Mo<sub>2</sub>WSc [P4/nmm] / DFT (PBEsol) / net moment: 0.00 μB/atom